Computed values

La3BiSe6 (110) surface [Cmc2_1], top layer Se, then La, from the bulk band edges
functional: HSE06
surface IP: 5.6 eV